Compound & Space group & Theory & Unit-cell volume (5 atoms) [Å³] \\
\hline
BaTaO3 & Pm-3m & LDA & 66.22 \\